Calculated properties

Crystal  Space group  System  Method  Median free path (heat carriers) [nm]  Median speed (heat carriers) [km/s]  Median lifetime (heat carriers) [ps]
TiNF  Pmmn  at 300 K  r2SCAN+rVV10  29  4.3  6.3
CsDyCdSe3  Cmcm  at 300 K  r2SCAN+rVV10  13  1.4  9.8